## Bi4SrSi3O13 (#173)
r²SCAN results
static dielectric constant ε0: 25.0

## K4Sr2TiP4 (Cc)
r²SCAN+rVV10 shifted to the HSE06 gap results
real part of the refractive index at 589 nm with the electric field 3° off the a axis: 2.87
refractive index n for 589 nm light polarised almost normal to the a–b plane: 2.89
refractive index along the b axis at 589 nm: 2.92

## GaZnEr (#194)
r²SCAN results
C_abs/V of a small sphere in water (400–700 nm): 20 μm²/μm³
C_abs/V of a small sphere in water (700–1350 nm): 6.0 μm²/μm³

## MgYCsI6 (#149)
r²SCAN+rVV10 results
me* (∥ ab): 2.2 m₀
electron effective mass me* along the c direction: 11 m₀

## In3PdIr2Mg3 (#189)
r²SCAN results
bandwidth of hyperbolic dispersion: 0.00 eV
mean interband ε″ (800–2500 nm): 40

## HfTa2S4Te2 (#156)
GAM results
D(E) averaged from about 0.2 eV below to about 0.2 eV above EF: 0.818 states/eV per atom

## V12Ge3Sb (#47)
r²SCAN results
heat of formation: -0.35 eV/atom

## BaCaRh2Ge2 (P4mm)
GGA-PBEsol results
heat of formation: -0.73 eV/atom